DFT results

With AFQMC on cohesion (with the RPA's size correction), we obtain for Li3BN2 in P42/mnm a cohesive energy from auxiliary-field quantum Monte Carlo of 4.38 eV atom⁻¹ and a proportion of the cohesion energy arising from correlation effects of 35 %.

With AFQMC on cohesion (with the RPA's size correction), we obtain for scheelite SrWO₄ a cohesive energy from auxiliary-field quantum Monte Carlo of 6.41 eV atom⁻¹ and a proportion of the cohesion energy arising from correlation effects of 43 %.